| Crystal | Symmetry | Case | Theory | Remark | Result |
|---|---|---|---|---|---|
| Sr2Te3O8 | C2/c | electrons | HSE06 + SOC | - | S at carrier concentration 1e+18 cm⁻³ and T = 600 K -698 uV/K; S at carrier concentration 1e+19 cm⁻³ and T = 600 K -500 uV/K; S at carrier concentration 1e+20 cm⁻³ and T = 600 K -302 uV/K; S at carrier concentration 1e+21 cm⁻³ and T = 600 K -112 uV/K |
| monoclinic Cl2O7Pr2Ta2 | C2/m | calculated at 300 K | r²SCAN | - | median MFP of heat-carrying phonons 28 nm; median heat-carrier speed 2.7 km/s; median relaxation time of heat-carrying phonons 9.0 ps |
| Cu2HgSnSTe3 | Cm | at 3 GPa | PET-OMat-S (machine-learned potential) | - | mean atomic volume 27 Å³/atom |
| TbNiSb(100) grown on silicon(100), lattice match 2 | - | - | r2SCAN+rVV10 with HSE06 band edges | 4f levels left out | hole barrier from the film into the substrate 0.373 eV; electron barrier from the substrate into the film -0.295 eV |